Calculated properties

Within r²SCAN+rVV10, Ca₃Ge₂P₄ (P2₁/c) is found to have a total magnetic moment per atom of 0.00 μ_B/atom.
Within DFT-r2SCAN, ordered Zr₀.₅Ti₁.₅Ni₂InSb (C2) is found to have a volume of 17.6 Å3/atom.
Within DFT-PBEsol, ordered La₃Zn₂Al₀.₅In₀.₅ (I4/mmm) is found to have a D(E) averaged from about 0.4 eV below to about 0.4 eV above E_F of 0.912 states/eV per atom, a shear modulus (VRH average) of 25.05 GPa, an E_VRH of 64.85 GPa, an elastic tensor component C11 of 97.20 GPa, an elastic tensor component C12 of 14.57 GPa and an elastic tensor component C13 of 45.20 GPa.
Within DFT-r2SCAN, Li2ZnGeO4 (Pmn21) (at 600 K) is found to have a phonon thermal conductivity of 7.6 W m-1 K-1, an isotopically pure lattice thermal conductivity of 7.7 W m-1 K-1, a lattice thermal conductivity at a grain size of 100 nm of 5.4 W m-1 K-1, a phonon thermal diffusivity D_ph of 2.1 mm²/s, a C_V of 3.53 MJ/(m³ K) and a heat-capacity-weighted anharmonic linewidth-to-frequency ratio in percent of 2.6.
Within DFT-PBEsol, the (101̄2) facet of YBeSi (P6₃/mmc) is found to have a surface energy of 1.87 J m⁻².
Hole carriers in CuPt-ordered Ga₀.₅Al₀.₅As was studied in HSE06 + spin-orbit coupling, where its highest power factor normalised by the relaxation time at room temperature equals 8.5 ×10¹⁰ W/(m K² s), its highest power factor normalised by the relaxation time at 600 K equals 31 ×10¹⁰ W/(m K² s) and its highest power factor normalised by the relaxation time at 900 K equals 61 ×10¹⁰ W/(m K² s).
The point defect In(Cd) in ordered Mg₀.₅Cd₀.₅GeAs₂ (I4̄) was studied in DD-RSH-CAM, where its (+/0) charge transition level above the VBM equals 1.24 eV and its (+/0) charge transition level below the CBM equals 0.00 eV.
Ni7AlGe2 (I4/mmm) was studied in DFT-r2SCAN, where its volume-normalised absorption cross-section of a small spherical particle in water over 400–700 nm equals 21 μm²/μm³ and its volume-normalised absorption cross-section of a small spherical particle in water over 700–1350 nm equals 3.9 μm²/μm³.
Within DFT-r2SCAN, ordered Hf₀.₅Ti₀.₅Ni₂Al (P4/mmm) is found to have a volume-normalised absorption cross-section of a small spherical particle in water over 400–700 nm of 13 μm²/μm³ and a volume-normalised absorption cross-section of a small spherical particle in water over 700–1350 nm of 9.3 μm²/μm³.
Within r²SCAN+rVV10, NaTl₃In₂Cl₆ (C2/m) is found to have an E_hull of 66 meV/atom, a cohesive energy E_c of 3.03 eV/atom, a calculated density of 5.17 g cm⁻³ and a DFT+SOC formation energy of -1.204 eV/atom.
Within DFT-r2SCAN, SrAu₂O₄ (I4₁/a) is found to have a B_0 of 109 GPa.
orthorhombic LaTiO3 (Pnma) was studied in r²SCAN+U, where its total magnetic moment per atom equals 0.00 μ_B/atom. Experimentally, LaTiO3 (phase not stated) has a saturation moment per atom of 0.0014 μB (4.2 K, weak ferromagnet).